[r2SCAN meta-GGA] CaCoGe (space group P4/nmm): conventional cell volume = 111.9 Å³, number of atoms in the cell = 6
[r2SCANh] ZnTeO₃ (space group Pnma): cell volume (Z = 4) = 243.6 Å³
[DFT (PBE)] NbP (space group I41md): unit cell volume = 128.1 Å³, number of formula units Z = 4, volume per atom = 16.01 Å³
[MACE-MPA-0 (machine-learned potential)] Zn₂CdSnO₄ (space group P4mm): cell volume = 129.1 Å³, number of atoms in the cell = 8
[r2SCAN meta-GGA] Mn₂Co₄Zn₃ (space group P3̄m1): conventional cell volume = 108.1 Å³, number of formula units Z = 1, volume per atom = 12.01 Å³
[HSE06+D3] BaSbS2F (space group Pnma): unit cell volume = 474.8 Å³, number of atoms in the cell = 20
[r2SCAN meta-GGA] MnGaSiN₃ (space group Cc): cell volume (48 atoms) = 526.1 Å³, volume per atom = 10.96 Å³
[DFT (PBE)] YRh2 (space group Fd-3m): conventional cell volume (24 atoms) = 432.8 Å³
[MACE-MPA-0 (machine-learned potential)] TaNb5N6 (space group P-6): volume of the conventional unit cell (12 atoms) = 138.0 Å³
[DFT (PBE)] Cs2SnTe3 (space group Cmcm): cell volume = 1302 Å³, number of formula units Z = 4
[r2SCAN meta-GGA] Cu₂HfSe₃ (space group C2/m): conventional cell volume = 501.6 Å³, number of atoms in the cell = 24, volume per atom = 20.90 Å³
[r2SCAN+rVV10] C₁₀H₈Cl₂N₂S₂Sn (space group C2/c): unit cell volume = 1289 Å³, number of atoms in the cell = 100
[DFT (PBEsol)] Zn₂SnTe₂Se₂ (space group P2): conventional cell volume = 195.2 Å³, number of formula units Z = 1
[PET-MAD-S 1.6 (machine-learned potential)] SnZn₇S₇Se (space group P3m1): cell volume = 337.8 Å³, number of atoms in the cell = 16, volume per atom = 21.11 Å³
[r2SCAN+rVV10] BiPd2ZrS6 (space group P-3m1): volume of the unit cell = 215.1 Å³, number of atoms in the cell = 10, volume per atom = 21.51 Å³
[revTPSS] D022 VNi3 (space group I4/mmm): volume of the conventional unit cell = 85.92 Å³, number of formula units Z = 2
[PBE+U] KCoZrF₇ (space group Cmcm): cell volume = 586.4 Å³, number of atoms in the cell = 40, volume per atom = 14.66 Å³
[DFT-LDA] Ba2IrCuO6 (space group Fm-3m): volume of the conventional unit cell = 500.3 Å³, number of formula units Z = 4
[r2SCAN meta-GGA] Ta₃NbN₄ (space group Imm2): cell volume V = 173.3 Å³, number of formula units Z = 2, volume per atom = 10.83 Å³
[r2SCAN meta-GGA] Gd₄Ni₄Si₇ (space group Cmcm): cell volume V = 1009 Å³, number of atoms in the cell = 60
[DFT-LDA] Cd₄STe₂Se (space group Pmm2): conventional cell volume (8 atoms) = 230.2 Å³
[PET-OMAD-S (machine-learned potential)] Sn₃SiC₄ (space group P4̄3m): cell volume V = 114.6 Å³, number of formula units Z = 1
[DFT (PBEsol)] Hg₃SeTe₂ (space group P4̄m2): conventional cell volume = 390.7 Å³, number of atoms in the cell = 12
[r2SCAN meta-GGA] Ga2AlPSb2 (space group Imm2): unit-cell volume (12 atoms) = 310.6 Å³